DFT results

- hexagonal Li4IrAuIn2 [P-6m2]: HSE06 E_f -0.30 eV atom⁻¹
- AuZn [P2/m]: r2SCAN E_f -0.22 eV atom⁻¹ [experiment: AuZn (Pm-3m): formation enthalpy = -46.1 kJ/mol (298 K)]
- trigonal Cs3Cu2HgF9 [P-3m1]: r2SCAN E_f -2.26 eV atom⁻¹
- triclinic Cs12NbIn6As9 [P-1]: r2SCAN+rVV10 E_f -0.65 eV atom⁻¹